Computed values

Calculations on Ga<sub>3</sub>AlN<sub>4</sub> (P-43m, No. 215) ((001) biaxial strain, ε = +0.8%) with r2SCAN yield a total energy per atom referenced to zero strain of 1.124 meV per atom and a mean in-plane stress (negative in compression) of 2.103 GPa. Calculations on TiB (Pnma) with r2SCAN yield a W<sub>adh</sub> with Cu(001) (DFT, r²SCAN) of 3.19 J/m². Calculations on Eu2SnSeTe2 (Immm) with PBEsol yield a net magnetic moment μ of 2.32 μB/atom. With HSE06, we obtain for Co7Ni5 (Pmm2) (remark: doubtful: it includes the strain energy of another functional's geometry) an E<sub>f</sub> of -0.09 eV atom⁻¹.